{"formula": "P-3m1 lanthanum oxide (0001) with a Pm-3m barium stannate (100) overlayer", "xc": "r2SCAN+rVV10 with HSE06 band edges", "VBM of BaSnO₃ relative to La₂O₃ [eV]": -0.85, "CBM of BaSnO₃ relative to La₂O₃ [eV]": -3.53}
{"formula": "I4₁/a hafnium germanate (001) with a P-3m1 lanthanum oxyselenide (0001) overlayer", "xc": "r2SCAN+rVV10 with HSE06 band edges", "VBM of La₂O₂Se relative to HfGeO₄ [eV]": 3.00, "CBM of La₂O₂Se relative to HfGeO₄ [eV]": 0.0227}
{"formula": "Cmme Pb2OClF(010) on F-43m AlP(110)", "xc": "r2SCAN+rVV10 with HSE06 band edges", "VBM of Pb₂OClF relative to AlP [eV]": -1.49, "CBM of Pb₂OClF relative to AlP [eV]": -0.421}
{"formula": "C2/m alumina(100) with a F-43m zinc telluride (110) overlayer", "xc": "r2SCAN+rVV10 with HSE06 band edges", "VBM of ZnTe relative to Al₂O₃ [eV]": 2.45, "CBM of ZnTe relative to Al₂O₃ [eV]": -2.15}
{"formula": "R-3m Sr₃P₂O₈(0001) with a C2/m scandium disilicate (110) overlayer", "xc": "r2SCAN+rVV10 with HSE06 band edges", "VBM of Sc₂Si₂O₇ relative to Sr₃P₂O₈ [eV]": -0.721, "CBM of Sc₂Si₂O₇ relative to Sr₃P₂O₈ [eV]": -1.87}
{"formula": "Pm-3m cesium lead fluoride (110) with a P31c germanium nitride (10-10) overlayer", "xc": "r2SCAN+rVV10 with HSE06 band edges", "VBM of Ge₃N₄ relative to CsPbF₃ [eV]": -0.62}
{"formula": "P-3m1 SrZn2As2(10-11) on I-42d CuInS2(101)", "xc": "r2SCAN+rVV10 with HSE06 band edges", "VBM of SrZn₂As₂ relative to CuInS₂ [eV]": 1.05, "CBM of SrZn₂As₂ relative to CuInS₂ [eV]": 0.945}
{"formula": "P6₃mc zinc sulfide (10-10) [4H polytype] with a Pnma strontium hydride (001) overlayer", "xc": "r2SCAN+rVV10 with HSE06 band edges", "VBM of SrH₂ relative to ZnS [eV]": -0.875, "CBM of SrH₂ relative to ZnS [eV]": -0.106}
{"formula": "P-31m CdAs2O6(10-10) on Fm-3m Rb2TeCl6(100)", "xc": "r2SCAN+rVV10 with HSE06 band edges", "VBM of CdAs₂O₆ relative to Rb₂TeCl₆ [eV]": -3.37, "CBM of CdAs₂O₆ relative to Rb₂TeCl₆ [eV]": -2.22}
{"formula": "I-42d magnesium germanium phosphide (101) with an I-42d silver aluminum sulfide (101) overlayer, lattice match 2", "xc": "HSE06 hybrid DFT", "remark": "this method missed its lab check", "VBM of AgAlS₂ relative to MgGeP₂ [eV]": -0.36, "CBM of AgAlS₂ relative to MgGeP₂ [eV]": 0.75}
{"formula": "I-42d copper indium sulfide (101) with a P-3m1 calcium magnesium nitride (10-11) overlayer", "xc": "r2SCAN+rVV10 with HSE06 band edges", "VBM of CaMg₂N₂ relative to CuInS₂ [eV]": 0.817, "CBM of CaMg₂N₂ relative to CuInS₂ [eV]": 2.93}
{"formula": "F-43m gallium arsenide (110) with a Fd-3m yttrium dititanate (110) overlayer", "xc": "r2SCAN+rVV10 with HSE06 band edges", "VBM of Y₂Ti₂O₇ relative to GaAs [eV]": -3.41, "CBM of Y₂Ti₂O₇ relative to GaAs [eV]": -0.209}
{"formula": "Ia-3d YAG(110) with a Fm-3m sodium bromide (110) overlayer", "xc": "r2SCAN+rVV10 with HSE06 band edges", "VBM of NaBr relative to Y₃Al₅O₁₂ [eV]": 0.176, "CBM of NaBr relative to Y₃Al₅O₁₂ [eV]": -0.734}
{"formula": "C2/c tantalum pentoxide (100) with a Pm-3m K₃OI(110) overlayer", "xc": "r2SCAN+rVV10 with HSE06 band edges", "VBM of K₃OI relative to Ta₂O₅ [eV]": 3.08, "CBM of K₃OI relative to Ta₂O₅ [eV]": 0.75}
{"formula": "Fddd RuAl₂(001) with a F-43m gallium arsenide (111)B overlayer", "xc": "r2SCAN+rVV10 with HSE06 band edges", "VBM of GaAs relative to RuAl₂ [eV]": -0.75, "CBM of GaAs relative to RuAl₂ [eV]": -0.04}
{"formula": "Pnma GdScO3(110) on P63mc GaN(10-10)", "xc": "r2SCAN+rVV10 with HSE06 band edges", "remark": "4f levels left out", "VBM of GdScO₃ relative to GaN [eV]": -1.15, "CBM of GdScO₃ relative to GaN [eV]": 1.94}
{"formula": "P63/mmc WS2(0001) on P4/nmm SmSF(001)", "xc": "r2SCAN+rVV10 with HSE06 band edges", "remark": "4f levels left out", "VBM of WS₂ relative to SmSF [eV]": 1.47, "CBM of WS₂ relative to SmSF [eV]": 0.937}
{"formula": "Fd-3m silicon(110) with a Pm-3m rubidium calcium fluoride (110) overlayer", "xc": "r2SCAN+rVV10 with HSE06 band edges", "VBM of RbCaF₃ relative to Si [eV]": -5.79, "CBM of RbCaF₃ relative to Si [eV]": 1.81}
{"formula": "I-42m Zr₃GeO₈(001) with a R-3m bismuth selenide (0001) overlayer", "xc": "r2SCAN+rVV10 with HSE06 band edges", "VBM of Bi₂Se₃ relative to Zr₃GeO₈ [eV]": 2.50}
{"formula": "Fd-3m cobalt aluminate (110) with a Fd-3m zinc aluminate (110) overlayer", "xc": "r2SCAN+rVV10 with HSE06 band edges", "VBM of ZnAl₂O₄ relative to CoAl₂O₄ [eV]": -1.29, "CBM of ZnAl₂O₄ relative to CoAl₂O₄ [eV]": -0.342}
{"formula": "I41/amd ThSiO4(110) on R-3m AgInO2(01-12)", "xc": "r2SCAN+rVV10 with HSE06 band edges", "VBM of ThSiO₄ relative to AgInO₂ [eV]": -1.96, "CBM of ThSiO₄ relative to AgInO₂ [eV]": 3.23}
{"formula": "Pnma LaGaO3(001) on I-42d CuGaSe2(110), fit 2", "xc": "r2SCAN+rVV10 with HSE06 band edges", "VBM of LaGaO₃ relative to CuGaSe₂ [eV]": -3.12, "CBM of LaGaO₃ relative to CuGaSe₂ [eV]": 1.02}
{"formula": "F-43m cadmium sulfide (110) with a P4₂/mnm germanium dioxide (110) overlayer", "xc": "r2SCAN+rVV10 with HSE06 band edges", "VBM of GeO₂ relative to CdS [eV]": -2.24, "CBM of GeO₂ relative to CdS [eV]": -0.60}
{"formula": "F-43m gallium phosphide (100) with an I-42d zinc germanium arsenide (100) overlayer, lattice match 2", "xc": "r2SCAN+rVV10 with HSE06 band edges", "remark": "not checked against measurements", "VBM of ZnGeAs₂ relative to GaP [eV]": 0.61, "CBM of ZnGeAs₂ relative to GaP [eV]": -0.58}
{"formula": "I4/mmm RbAgO(101) with a F-43m ScPdSb(110) overlayer", "xc": "r2SCAN+rVV10 with HSE06 band edges", "VBM of ScPdSb relative to RbAgO [eV]": 2.39, "CBM of ScPdSb relative to RbAgO [eV]": -0.09}
{"formula": "P2₁ ditellurium pentoxide (100) with a Pnma lead bromide (001) overlayer", "xc": "r2SCAN+rVV10 with HSE06 band edges", "VBM of PbBr₂ relative to Te₂O₅ [eV]": 2.05, "CBM of PbBr₂ relative to Te₂O₅ [eV]": 2.23}
{"formula": "Immm RbO(001) with a Fm-3m cesium fluoride (110) overlayer", "xc": "r2SCAN+rVV10 with HSE06 band edges", "VBM of CsF relative to RbO [eV]": -4.02, "CBM of CsF relative to RbO [eV]": -0.169}
{"formula": "P6₃/mmc boron nitride (0001) with a C2/m zinc pyrovanadate (110) overlayer", "xc": "r2SCAN+rVV10 with HSE06 band edges", "VBM of Zn₂V₂O₇ relative to BN [eV]": -1.98, "CBM of Zn₂V₂O₇ relative to BN [eV]": -4.04}
{"formula": "Fm-3m NaF(100) on P4mm BaTiO3(100)", "xc": "r2SCAN+rVV10 with HSE06 band edges", "VBM of NaF relative to BaTiO₃ [eV]": -2.30, "CBM of NaF relative to BaTiO₃ [eV]": 3.26}
{"formula": "I-4 CZTS(001) with an I4/mmm CsAuCl₃(001) overlayer", "xc": "r2SCAN+rVV10 with HSE06 band edges", "VBM of CsAuCl₃ relative to Cu₂ZnSnS₄ [eV]": 0.0466, "CBM of CsAuCl₃ relative to Cu₂ZnSnS₄ [eV]": -0.444}
{"formula": "Pmc2₁ ScAlN₂(010) [wurtzite (10-10)] with a P2/c indium tantalate (010) overlayer", "xc": "r2SCAN+rVV10 with HSE06 band edges", "VBM of InTaO₄ relative to ScAlN₂ [eV]": -2.51, "CBM of InTaO₄ relative to ScAlN₂ [eV]": -1.36}
{"formula": "Fm-3m LiF(100) on P-3m1 SrZn2P2(10-11)", "xc": "r2SCAN+rVV10 with HSE06 band edges", "VBM of LiF relative to SrZn₂P₂ [eV]": -6.12, "CBM of LiF relative to SrZn₂P₂ [eV]": 4.28}